Simulation summary

formula & space group & theory & result \\
\hline
ZrAuF$_{6}$ & Fm-3m, cubic & SOGGA & cell volume V 608.8 Å³; number of formula units Z 4; volume per atom 19.03 Å³ \\
Rh$_{3}$Sn & I4/mmm, tetragonal & SevenNet-l3i5 (machine-learned potential) & cell volume (Z = 2) 125.2 Å³; volume per atom 15.65 Å³ \\
Fr$_{3}$CoF$_{6}$ & P-1, triclinic & r²SCAN+U & unit cell volume 220.3 Å³; number of atoms in the cell 10; volume per atom 22.03 Å³ \\
B20 PtAl & P213 & r2SCAN meta-GGA & cell volume (8 atoms) 116.2 Å³ \\